Calculated properties

CaSc2Te4 (I422); PET-OMat-S (machine-learned potential); volume of the unit cell: 480.3 Å³; number of atoms in the cell: 14
rhombohedral BiGeTe3 (R-3); r²SCAN+rVV10; volume of the unit cell (hexagonal axes, 30 atoms): 1018 Å³
monoclinic Ga11AlO18 (Cm); r²SCAN+rVV10; volume of the unit cell: 618.6 Å³; number of atoms in the cell: 60
tetragonal LaIr2Ga2 (I4/mmm); PBEsol; volume of the unit cell (Z = 2): 183.5 Å³
tetragonal LaGa2Bi (P4/mmm); r²SCAN+rVV10; volume of the unit cell (Z = 1): 99.24 Å³
HgSbTeI (Cm); PBEsol; volume of the unit cell (Z = 2): 274.7 Å³
rhombohedral Sc2YInO6 (R3); PBEsol; volume of the unit cell (hexagonal axes): 374.3 Å³; number of formula units Z: 3
Rb2SnH5F (I4mm); optPBE-vdW; volume of the unit cell: 323.4 Å³; number of atoms in the cell: 18
rhombohedral potassium magnesium vanadate (R-3); r2SCAN; volume of the unit cell (hexagonal axes): 638.0 Å³; number of atoms in the cell: 42; volume per atom: 15.19 Å³
Pd8Pt2Cu (C2/m); r2SCAN; volume of the unit cell: 323.6 Å³; number of formula units Z: 2
orthorhombic Cs3NbO4 (Imm2); PET-OMAD-S (machine-learned potential); volume of the unit cell: 408.2 Å³; number of formula units Z: 2; volume per atom: 25.51 Å³
monoclinic Cr2VSe4 (P2/m); r2SCAN; volume of the unit cell (Z = 2): 275.0 Å³
hexagonal Zr4CdC2As (P-6m2); PBEsol; volume of the unit cell: 135.8 Å³; number of atoms in the cell: 8
tetragonal MnPt2Au (P4/mmm); r2SCAN; volume of the unit cell: 62.24 Å³; number of formula units Z: 1
Th3P4-type Nd3Te4; r2SCAN; volume of the unit cell: 873.0 Å³; number of atoms in the cell: 28; volume per atom: 31.18 Å³
β-gallium oxide (C2/m); PET-OMAD-S (machine-learned potential); volume of the unit cell (20 atoms): 211.5 Å³